[MACE-MPA-0 (a learned potential that was trained on PBE), at its own relaxed structure and not DFT's] LiClO4 (Pnma): cell volume = 306.5 Å³, number of atoms in the cell = 24, volume per atom = 12.77 Å³
[DFT-PBEsol] Na2O (Fd-3m, No. 227): cell volume (24 atoms) = 982.0 Å³
[GFN1-xTB (tight binding)] In5P4Sb (Cm, No. 8): cell volume = 556.7 Å³, number of formula units Z = 2
[DFT-r2SCAN] BaIrRhO6 (P-31c, No. 163): cell volume (Z = 2) = 269.1 Å³
[r²SCAN+D3(BJ)] Si2H6Zn (P2_1/c, No. 14): cell volume = 227.7 Å³, number of formula units Z = 2
[DFT-PBE] K2HfF6 (C2/c, No. 15): cell volume = 542.1 Å³, number of atoms in the cell = 36, volume per atom = 15.06 Å³
[DFT-r2SCAN] In2AlAs3 (Cmc2_1, No. 36): cell volume = 633.7 Å³, number of formula units Z = 4, volume per atom = 26.41 Å³
[PET-OMAD-S (machine-learned potential)] CdMg3O4 (Cmmm, No. 65): cell volume = 166.4 Å³, number of formula units Z = 2